Calculations on Heusler ScPd2In(110) surface (thickness t = 6.9 Å) with rVV10 yield a surface energy of 1.33 J/m2.
With WC, we obtain for the (11-20) surface of ScSH (P-6m2) (8.7 Å film) a surface energy of 1.43 J/m2.
With r2SCAN, we obtain for the (023) surface of Ti4ZnN2 (Cmcm) a surface energy of 2.17 J/m2.
With r2SCAN, we obtain for trigonal GeAs4Te7(10-14) surface (No. 164) a surface energy of 0.21 J/m2.
With r2SCAN, we obtain for C15 HfCr2(311) surface (spin polarisation off) a surface energy of 3.03 J/m2.
Calculations on monoclinic Sc5O7(101) surface (No. 12) with PBEsol yield a surface energy of 1.19 J/m2.
With HSE03, we obtain for the (100) surface of V8Cr (I4/mmm) (13.3 Å film) (remark: doubtful: it includes the strain energy of another functional's geometry) a surface energy of 2.49 J/m2.
With LDA, we obtain for rhombohedral Zr2W3Re(11-20) surface (No. 166) a surface energy of 3.34 J/m2.
With r2SCAN, we obtain for the (10-2) surface of SrBON (P21/c) (ending in O over B) a surface energy of 0.79 J/m2.
With r2SCAN, we obtain for rhombohedral Zr2Re3Os(2-1-13) surface (No. 148) a surface energy of 2.97 J/m2.
Calculations on rhombohedral Ba2BiSbO6(11-20) surface with r2SCAN+rVV10 (remark: may be polar) yield a surface energy of 1.53 J/m2.
Calculations on the (310) surface of Sc3GeC (Pm-3m) with r2SCAN yield a surface energy of 1.66 J/m2.